{"formula": "V2ZnO6", "sg": "Pbcn, no. 60", "xc": "r2SCAN meta-GGA", "net moment per formula unit [μB]": 0.00}
{"formula": "Sc2UC3", "sg": "Immm, no. 71", "xc": "r2SCAN meta-GGA", "net moment per formula unit [μB]": 0.00}
{"formula": "Zn2GeS4", "sg": "I-42m, no. 121", "xc": "HSE06 hybrid DFT", "net moment per formula unit [μB]": 0.00}
{"formula": "TiZnCu2Se4", "sg": "I-42m, no. 121", "xc": "r2SCAN meta-GGA", "net moment per formula unit [μB]": 0.00}
{"formula": "AlCdLa3S7", "sg": "P6_3, no. 173", "xc": "r2SCAN meta-GGA", "net moment per formula unit [μB]": 0.00}
{"formula": "IrHfSi", "sg": "P2_13, no. 198", "xc": "GGA-PBE", "net moment per formula unit [μB]": 0.00}
{"formula": "CoAu6Al", "sg": "P4/mmm", "xc": "TM", "remark": "not the ground state", "net moment per formula unit [μB]": 0.00}
{"formula": "VMnB6", "sg": "Cm, no. 8", "xc": "DFT-LDA", "remark": "another spin order may be lower", "net moment per formula unit [μB]": 0.71}
{"formula": "ReSn8Pt7S8", "sg": "P1, no. 1", "xc": "r2SCANh", "net moment per formula unit [μB]": 0.00}
{"formula": "FeCoYO5", "sg": "P2_1/c, no. 14", "xc": "r2SCAN+U", "net moment per formula unit [μB]": 0.00}
{"formula": "Cd4AuKAs2", "sg": "R-3m, no. 166", "xc": "r2SCAN meta-GGA", "net moment per formula unit [μB]": 0.00}
{"formula": "HfCuAu", "sg": "P4/mmm", "xc": "r2SCAN meta-GGA", "net moment per formula unit [μB]": 0.01}